Task: estimate the DFT (r2SCAN) result for the (111) fluorite-type gadolinium dihydride surface (H-terminated, with Gd beneath).
Answer: Gd magnetic moment (topmost sites, within atomic spheres) 6.91 Bohr magnetons

Task: estimate the DFT (r2SCAN) result for a (001) slab of AlV2O4 (aluminum vanadium oxide) in I41/amd, No. 141 (terminated by half a layer of Al, with V2O4 beneath).
Answer: V magnetic moment (topmost sites, within atomic spheres) 1.47 Bohr magnetons

Task: estimate the r2SCAN+U result for the (100) BaNi(SO4)2 surface in C2/m, No. 12 (O-terminated, with O and S beneath).
Answer: Ni magnetic moment (topmost sites, within atomic spheres) 1.71 Bohr magnetons

Task: estimate the DFT (r2SCAN) result for the (20-1) surface of Ba4InIr3O12 in C2/m (ending in half a plane of In over Ba).
Answer: Ir magnetic moment (topmost sites, within atomic spheres) 0.74 Bohr magnetons

Task: estimate the DFT (r2SCAN) result for a (101) slab of CeCu2Ge2 (cerium copper germanide) in I4/mmm, No. 139 (terminated by half a layer of Ce, with Cu beneath).
Answer: Ce magnetic moment (topmost sites, within atomic spheres) 1.06 Bohr magnetons

Task: estimate the r2SCAN+U result for a (001) slab of Sr3Mn2O7 (strontium manganese oxide) in I4/mmm, No. 139 (O-terminated, with Sr beneath).
Answer: Mn magnetic moment (topmost sites, within atomic spheres) 2.53 Bohr magnetons

Q: What does DFT (r2SCAN) give for a (100) slab of Ba2Ir3O9 (barium iridium oxide) in I23, No. 197 (terminated by half a layer of Ba, with half a layer of O, half a layer of O, half a layer of Ba and IrO2 beneath)?
A: The Ir magnetic moment (topmost sites, within atomic spheres) is 0.17 Bohr magnetons.

Q: What does DFT (r2SCAN) give for a (0001) slab of Y-Co compound Y2Co7 in R-3m, No. 166 (terminated by half a layer of Co, with Y beneath)?
A: The Co magnetic moment (topmost sites, within atomic spheres) is 1.92 Bohr magnetons and the Y magnetic moment (topmost sites, within atomic spheres) is 0.30 Bohr magnetons.

Task: estimate the DFT (r2SCAN) result for a (100) slab of Gd-Cu-Sn compound GdCu2Sn2 in P4/nmm, No. 129 (GdCu2Sn2-terminated, with GdCu2Sn2 beneath).
Answer: Gd magnetic moment (topmost sites, within atomic spheres) 7.18 Bohr magnetons